Compound  Symmetry  System  Theory  Lattice thermal conductivity (a) [W/(m K)]  Lattice thermal conductivity (b) [W/(m K)]  Lattice thermal conductivity (c) [W/(m K)]
Pr₃WO₆Cl₃  #176  300 K  r2SCAN  2.3  2.3  5.1